First-principles data

[r²SCAN+U] triclinic SnAl₂FeO₆ (No. 1): B0 = 202 GPa
[DFT-r2SCAN] hexagonal InAuNd (No. 189): B0 = 86 GPa
[HISS] chalcopyrite ZnSiN₂: B0 = 232 GPa
[DFT-PBEsol] cubic Cs₂SiH₆ (No. 225): B0 = 19 GPa
[DFT-PBEsol] GeWO4 (P21/c): B0 = 62 GPa
[DFT-r2SCAN] Y2NiPtGa4 (Amm2): B0 = 108 GPa
[r²SCAN+rVV10] monoclinic KSb₂F₇ (No. 14): B0 = 28 GPa
[DFT-r2SCAN] CaY3Ag4 (P4/mmm): B0 = 61 GPa